Formula; Space group; Theory; Result
GaAlTl4La6; C2/m, No. 12; PET-OMat-S (machine-learned potential); "unit cell volume 728.3 Å³; number of atoms in the cell 24"
ScGaN2; P-4m2, No. 115; DFT (PBEsol); "unit cell volume 51.23 Å³; number of formula units Z 1"